According to r²SCAN+rVV10, triclinic C15H12ClNO5 (P-1, no. 2) has a distance to the next valence band of 0.00 eV.